Computed values

Q: What does r²SCAN give for LiScVO4 in Cmcm?
A: The cell volume (28 atoms) is 313.9 Å³.

Task: estimate the r²SCAN result for CsNaMoO4 in I-4.
Answer: cell volume 312.1 Å³, number of formula units Z 2 and volume per atom 22.29 Å³

Q: What does r²SCAN give for NiPdSn2 in P-3m1?
A: The cell volume is 74.12 Å³, the number of formula units Z is 1 and the volume per atom is 18.53 Å³.

Q: What does GGA-PBEsol give for Cu2Sn2Te3 in P21/c?
A: The cell volume (14 atoms) is 341.6 Å³.